First-principles data

Task: estimate the Boltzmann equation in r2SCAN+U result for monoclinic MgTi$_2$O$_2$(PO$_4$)$_2$ (space group P2$_1$/c).
Answer: share of the lattice thermal conductivity that is tunnelling between modes at 300 K by the Boltzmann equation in r2SCAN+U 10.75 %, ratio of the best direction's lattice thermal conductivity to the worst's at 300 K by the Boltzmann equation in r2SCAN+U 1.20, lattice thermal conductivity in its worst direction at 300 K by the Boltzmann equation in r2SCAN+U 5.41 W/(m K), mean width of the phonons, as a share of their frequency, at 300 K by the Boltzmann equation in r2SCAN+U 1.69 %, mean lattice thermal conductivity at 300 K by the Boltzmann equation in r2SCAN+U 5.77 W/(m K) and mean lattice thermal conductivity in r2SCAN+U at 300 K in grains of 20 nm 2.93 W/(m K)

Q: What does r2SCAN with hybrid band edges give for the a-Nb$_2$Si$_2$O$_9$/Ge insulator-semiconductor interface (remark: a learned potential made the glass; this method failed its lab check)?
A: The hole barrier is 4.638 eV.